DFT results

Q: What does MACE-MPA-0 (machine-learned potential) give for NiAlSn (F-43m) (remark: without LO-TO splitting)?
A: The highest-frequency Γ mode without LO–TO splitting is 232 cm^-1.

Q: What does PET-OMAD-S (machine-learned potential) give for CdPbSb2 (I-42d, No. 122) (remark: without LO-TO splitting)?
A: The highest-frequency Γ mode without LO–TO splitting is 164 cm^-1.

Q: What does DFT-r2SCAN give for MnFe8Pd3 (Pmmm) (remark: without LO-TO splitting)?
A: The highest-frequency Γ mode without LO–TO splitting is 271 cm^-1.

Task: estimate the DFT (LDA) result for YNi2GeSb (I4mm) (remark: without LO-TO splitting).
Answer: highest-frequency Γ mode without LO–TO splitting 281 cm^-1

Task: estimate the PET-OMat-S+D3(BJ) (machine-learned potential) result for ordered Sc0.5In0.25Al0.25N (R-3m, No. 166) (remark: without LO-TO splitting).
Answer: highest-frequency Γ mode without LO–TO splitting 670 cm^-1

Q: What does DFT-r2SCAN give for ScTa3Zr2 (P-62m, No. 189) (remark: without LO-TO splitting)?
A: The highest-frequency Γ mode without LO–TO splitting is 244 cm^-1.

Task: estimate the DFT-r2SCAN result for Ca4Zr3PbO12 (Im-3m, No. 229) (remark: without LO-TO splitting).
Answer: highest-frequency Γ mode without LO–TO splitting 851 cm^-1

Q: What does DFT-r2SCAN give for Bi3RuO7 (C2221) (remark: has imaginary modes; without LO-TO splitting)?
A: The highest-frequency Γ mode without LO–TO splitting is 712 cm^-1.